Computed values

Compound	Space group	Method	Remark	Result
SrCoMoN$_{3}$	C2/m	r2SCAN	-	magnetic moment 0.00 μB per formula unit
Lu$_{2}$RuZn	Fm-3m	r2SCAN+rVV10	-	magnetic moment 0.00 μB per formula unit
Rb$_{2}$CaCrF$_{6}$	I4$_{1}$md	r2SCAN+U	-	magnetic moment per formula unit 4.0 μB
CsMnBr3	P63/mmc	r2SCAN+rVV10	-	magnetic moment per formula unit 0.00 μB
MnCoAl$_{2}$	P4/mmm	PBEsol+SOC	-	total magnetic moment per formula unit 1.53 μB
InAs$_{2}$O$_{6}$	P-31m	r2SCAN+rVV10	-	magnetic moment 0.00 μB/formula unit
LiCoRe$_{2}$O$_{8}$	C2/c	r2SCAN	another spin order may be lower	total magnetic moment per formula unit 2.00 μB
TiNbSbO$_{6}$	C2	r2SCAN	-	net moment m per formula unit 0.00 Bohr magnetons
Sc$_{3}$RhAl$_{3}$Ge$_{2}$	P-62m	r2SCAN+rVV10	-	net moment 0.00 μB/formula unit
ZnMn10N8	C2/m	r2SCAN	-	magnetic moment 0.00 μB per formula unit
La$_{3}$TiAl$_{2}$O$_{9}$	P4/mmm	PBE	another spin order may be lower	total spin moment 0.74 μB/formula unit
AlSO2Cl3	P-1	r2SCAN+D4	-	net moment 0.00 μB/formula unit
EuCo$_{2}$P$_{2}$	I4/mmm	PBEsol	-	magnetic moment per formula unit 7.89 μB
CoNi$_{2}$OF$_{4}$	Cmc2$_{1}$	r2SCAN	another spin order may be lower	magnetic moment per formula unit 3.01 μB
LiOsO3	P6322	r2SCAN	-	magnetic moment 0.00 μB/formula unit
Co4Cu	Cm	PBEsol	another spin order may be lower	net moment m per formula unit 6.25 Bohr magnetons
CsMnPO$_{4}$	Pna2$_{1}$	r2SCAN+rVV10	-	total magnetic moment 0.00 μB per formula unit
dimanganese arsenide	P4/nmm	MS-B86bl	other calculations of this phase find no net moment	total magnetic moment 5.19 μB per formula unit
ZnGeTeO$_{6}$	P-31c	HSE06	-	total magnetic moment 0.00 μB per formula unit
U$_{4}$Co$_{3}$PtSn$_{2}$	Amm2	rVV10	another spin order may be lower	total magnetic moment 5.23 μB per formula unit
Sc$_{3}$MnPb$_{2}$	P-3m1	r2SCAN	another spin order may be lower	magnetic moment per formula unit 2.22 μB
BaCo$_{2}$As$_{2}$	I4/mmm	PBE	-	net magnetic moment 0.39 μB per formula unit
Pb$_{3}$SnS$_{4}$	R3m	r2SCAN	-	total spin moment 0.00 μB per formula unit
rubidium cobalt trichloride	Pm-3m	r2SCAN+rVV10	-	net magnetic moment 0.00 μB per formula unit